{"formula": "ordered In₀.₅Al₀.₅N", "sg": "I-42d, no. 122", "case": "Ni dopant on an In site (Ni_{In}), equilibrated with the crystal's decomposition phases", "xc": "r2SCAN with HSE06 band edges", "formation energy E_f of the defect with charge +3 for a Fermi level at the top of the valence band [eV]": 2.50, "formation energy E_f of the defect with charge +2 for a Fermi level at the top of the valence band [eV]": 2.19, "formation energy E_f of the defect with charge +1 for a Fermi level at the top of the valence band [eV]": 2.21, "formation energy E_f of the defect with charge 0 for a Fermi level at the top of the valence band [eV]": 2.75, "formation energy E_f of the defect with charge -1 for a Fermi level at the top of the valence band [eV]": 4.78}